First-principles data

At the PET-OMAD-S (machine-learned potential) level, WMoRu<sub>6</sub> in P-6m2 shows a cell volume V of 110.5 Å³, a number of formula units Z of 1 and a volume per atom of 13.81 Å³.
According to HISS, Mn2Co3Au3 in Pmmm (remark: doubtful: it relaxed to a cell whose proportions differ from the given one's by over 8%) has a cell volume V (Z = 1) of 123.7 Å³.
According to MS2, Ca<sub>2</sub>Ir<sub>3</sub>Si in R-3m has a unit-cell volume (hexagonal axes, 18 atoms) of 308.4 Å³ and a volume per atom of 17.13 Å³.
At the PBE+D3(BJ) level, Au in Fm-3m shows a volume of the unit cell (4 atoms) of 68.87 Å³.
At the PET-OMat-S (machine-learned potential) level, Cr2AgN in Pmmn (remark: not the ground state) shows a cell volume (8 atoms) of 98.22 Å³ and a volume per atom of 12.28 Å³.
At the HSE level, HgCd<sub>5</sub>S<sub>4</sub>Te<sub>2</sub> in P3m1 shows a unit cell volume (12 atoms) of 343.6 Å³.
At the PET-OMAD-S+D3(BJ) (machine-learned potential) level, Sb4Sc3BiSe6Te6 in Pm shows a volume of the conventional unit cell (Z = 1) of 523.3 Å³ and a volume per atom of 26.16 Å³.
At the HSE level, CdHgSe<sub>2</sub> in P4/mmm shows a unit-cell volume of 93.02 Å³, a number of formula units Z of 1 and a volume per atom of 23.25 Å³.
According to revPBE, hexagonal YAlO<sub>3</sub> has a unit cell volume of 122.1 Å³ and a number of atoms in the cell of 10.
According to EAM (force field), ZrCo<sub>2</sub> in Fd-3m has a unit cell volume of 333.0 Å³ and a number of formula units Z of 8.
At the GGA-PBEsol level, ordered Zr<sub>0.75</sub>Hf<sub>0.25</sub>O<sub>2</sub> in Pmmm shows a volume of the unit cell of 129.2 Å³ and a number of atoms in the cell of 12.
According to LDA, TaTiN2 in P4/mmm has a unit cell volume of 38.86 Å³ and a number of atoms in the cell of 4.
According to LAK, ZnPbP<sub>2</sub> in P-4m2 has a unit cell volume (4 atoms) of 100.6 Å³ and a volume per atom of 25.16 Å³.
According to r2SCAN0, LaTi<sub>2</sub>Al<sub>20</sub> in Fd-3m has a volume of the unit cell of 3122 Å³ and a number of atoms in the cell of 184.
At the GGA-PBEsol level, In<sub>2</sub>GaP<sub>2</sub>As in Cm shows a unit-cell volume (12 atoms) of 292.4 Å³ and a volume per atom of 24.36 Å³.
According to r²SCAN, Na<sub>2</sub>TlBi in Fm-3m has a cell volume V (Z = 4) of 447.2 Å³.
At the GGA-PBEsol level, Al<sub>2</sub>AsSb in P3m1 shows a unit cell volume of 103.8 Å³ and a number of formula units Z of 1.
At the GGA-PBEsol level, La2NiGaSb4 in P-4m2 shows a unit-cell volume (8 atoms) of 194.6 Å³.
According to r²SCAN, Ti2RhH2 in I4/mmm has a unit cell volume of 101.5 Å³, a number of formula units Z of 2 and a volume per atom of 10.15 Å³.
At the GGA-PBEsol level, AuSn<sub>4</sub>Sb in R-3m shows a volume of the conventional unit cell (hexagonal axes, 18 atoms) of 493.1 Å³ and a volume per atom of 27.39 Å³.
According to r2SCAN+D3(BJ), HfMo<sub>2</sub>O<sub>8</sub> in P-3m1 has a cell volume of 174.0 Å³, a number of atoms in the cell of 11 and a volume per atom of 15.81 Å³.
At the HSEsol level, Ga<sub>4</sub>AsP<sub>2</sub>Bi in P-42m shows a cell volume (Z = 1) of 183.1 Å³.
According to HSE06+D3, In(SeO<sub>4</sub>)(OH) in P2<sub>1</sub>/c has a unit-cell volume (32 atoms) of 379.5 Å³ and a volume per atom of 11.86 Å³.
At the GGA-PBEsol level, Zr2CN in Pmma shows a cell volume (8 atoms) of 97.95 Å³ and a volume per atom of 12.24 Å³.